We ran GGA-PBEsol on BaSi2 [P63/mmc] and found that its mean linear thermal expansion at 300 K in the full quasi-harmonic approximation by PBEsol is 12.1 10⁻⁶/K and its share of the other modes' expansion at 300 K that stiffening modes cancel, by PBEsol is 0.0 %. In the lab, BaSi2 (Pnma) shows a linear thermal expansion coefficient of 8.2 10⁻⁶/K (293 to 923 K). When BeSiO3 [Aem2] is calculated with PBEsol, fully quasi-harmonic, the mean linear thermal expansion at 300 K in the full quasi-harmonic approximation by PBEsol is 3.2 10⁻⁶/K. When N₂TiYb [R3̄m] is calculated with PBEsol, fully quasi-harmonic, the mean linear thermal expansion at 300 K in the full quasi-harmonic approximation by PBEsol is 10.8 10⁻⁶/K. We ran PBEsol, fully quasi-harmonic on BaNaOs₄P₄ [Cmmm] and found that its mean linear thermal expansion at 300 K in the full quasi-harmonic approximation by PBEsol is 14.8 10⁻⁶/K.